Computed values

Crystal	Symmetry	System	Theory	Remark	Surface energy γ [J/m²]
Cu12Si3S8	Fm-3m	(331) surface	r2SCAN meta-GGA	perhaps lowered by a distortion	0.36
YAg3Te3	R-3	(10-10) surface, ending in half a plane of YAg3Te3 over YAg3Te3	r²SCAN+rVV10	-	0.52
Zr2PtSi2	P4/mbm, no. 127	(1 0 0) facet, 9.5 Å thick	HISS+SOC	doubtful: it includes the strain energy of another functional's geometry	2.12
magnesium metastannate (MgSnO3)	Pnma, no. 62	(1 0 0) facet	r2SCAN meta-GGA	-	1.67
Sc2WBiO8	Cmmm	(010) surface, 10.3 Å film	r2SCAN meta-GGA	-	0.66
Ba2Bi2O2S3	C2/m, no. 12	(0 1 0) facet, terminated by S (out of Ba2Bi2O2S3), with Ba2Bi2O2S2 (out of Ba2Bi2O2S3) and Ba2Bi2O2S3 beneath	r²SCAN+rVV10	-	0.69
LuHf3C4	Cmmm, no. 65	(0 1 0) facet	r2SCAN meta-GGA	-	1.78
TiRh2	Pnma, no. 62	(0 0 1) facet, 15.6 Å thick	r²SCAN+SOC	doubtful: it includes the strain energy of another functional's geometry	2.32